Simulation summary

## CrMnGaC (P6₃mc)
DFT-r2SCAN results
solar absorptivity of the opaque material: 46 %
visible light transmission (VLT) through a 10 nm film: 22 %
hyperbolic bandwidth: 0.00 eV
average interband contribution to Im(ε) in the 800–2500 nm range: 36